{"formula": "ScZnGa5", "sg": "P4/mmm", "xc": "HISS", "DOS within ~0.2 eV of EF [states/eV per atom]": 0.269}
{"formula": "W8Pt", "sg": "I4/mmm", "xc": "rMS-RPBEl", "E_form [eV atom⁻¹]": 0.10}
{"formula": "NbP", "sg": "I4_1md", "xc": "r2SCAN + SOC", "remark": "The undoped crystal's own electrons and holes change the coefficient by 10 μV/K or more up to 10²⁰ per cm³ at 300 K, up to 10²⁰ at 600 K and up to 10²¹ at 900 K, and the second set's often at heavier doping and lower temperature too. Those values, of which some even have their sign reversed, hang on the overlap, and on giving electrons and holes the same relaxation time. r2SCAN can close a real gap. HSE06 gives these bands no gap", "relaxation-time-normalized electrical conductivity of the undoped crystal at 300 K [×10¹⁸ per Ω m s]": 28, "relaxation-time-normalized electrical conductivity of the undoped crystal at 600 K [×10¹⁸ per Ω m s]": 42, "relaxation-time-normalized electrical conductivity of the undoped crystal at 900 K [×10¹⁸ per Ω m s]": 58}
{"formula": "Hf4NiCuP2", "sg": "Pm", "xc": "r2SCAN meta-GGA", "ρλ product along the least favorable axis [×10⁻¹⁶ Ω m²]": 41.1}
{"formula": "Ba3Cr2O7", "sg": "P-1", "xc": "r2SCAN+U", "bulk modulus B [GPa]": 97}
{"formula": "Mg2HgS3", "sg": "Fdd2", "case": "Hg-on-Mg antisite (Hg_Mg), site 16b at 0.0 0.17 0.5, in the growth that favours it most", "xc": "r2SCAN with HSE06 band edges", "remark": "further charges may be stable", "defect formation energy of the +2 charge state for EF at the valence band edge [eV]": -0.23, "defect formation energy of the 0 charge state for EF at the valence band edge [eV]": 0.09}
{"formula": "K2CeReO6", "sg": "P4mm", "xc": "r2SCAN+U", "net spin moment [μB per atom]": 0.00}
{"formula": "In5Bi2Te(001)", "sg": "Cm", "case": "terminated by a half layer of In over 2 Bi and, on the other side, terminated by a half layer of In over Te", "xc": "r2SCAN+rVV10", "average surface formation energy [J/m2]": 0.46, "mean tensile surface stress τ (in-plane average) [N/m]": 0.5}